Calculated properties

Calculations on the potassium cadmium zinc phosphide KCdZn3P3 in R3m, rhombohedral with r2SCAN yield a magnetic moment of 0.00 μB per atom.
Calculations on MgAl2Te4 in I-4 with r²SCAN+rVV10 yield a density of 4.34 g/cm³, an energy above competing phases of -19 meV/atom and a cohesive energy of 3.45 eV/atom.
With r2SCAN, we obtain for the cesium tantalum telluride Cs3TaTe5 in Cmc2_1, orthorhombic a density of 5.41 g/cm³, a cohesive energy of 3.24 eV/atom and a states at Fermi level of 0.473 per eV per atom.
Calculations on Sr3Sc2O5I2 in I4/mmm, tetragonal with r²SCAN+rVV10 yield a density-of-states mass of the electrons of 1.45 mₑ, an electron mass in the lightest direction of 0.57 mₑ, an electrons' distance to the next band at their edge of 0.25 eV, a density-of-states mass of the holes of 4.39 mₑ, a hole mass in the lightest direction of 0.81 mₑ and a holes' distance to the next band at their edge of 0.00 eV.
Calculations on the calcium manganese phosphide CaMn2P2 in P-3m1, trigonal with HSE06+D3 yield a volume of 19.3 Å³ per atom.
With r2SCAN, we obtain for TiOF2 in P2/m, monoclinic a density of 3.05 g/cm³, an energy above competing phases of 35 meV/atom and a cohesive energy of 5.85 eV/atom. When TiOF2 (cubic, Pm-3m) is measured, the density is 3.09 g/cm³ (X-ray diffraction).
Calculations on the gadolinium mercury nitride Gd3HgN in Pm-3m, cubic with r2SCAN yield a density of 9.98 g/cm³, a cohesive energy of 4.42 eV/atom and a states at Fermi level of 0.474 per eV per atom.
Calculations on NbCoB in P-62m (no spin) with r2SCAN yield a volume of 10.8 Å³ per atom.